DFT results

YCo<sub>3</sub>Zn<sub>2</sub> (P6/mmm)
functional: DFT-r2SCAN
magnetisation: 0.54 T
spin polarisation at Fermi level: -3 %